GeS [P63mc] by r2SCAN+rVV10 -> magnitude of the S quadrupole coupling constant 5.89 MHz, highest nuclear quadrupole resonance frequency of sulfur 2.95 MHz
BiSbCl6 [P1] by r2SCAN+rVV10 -> magnitude of the Sb quadrupole coupling constant 302 MHz, highest nuclear quadrupole resonance frequency of antimony 88.6 MHz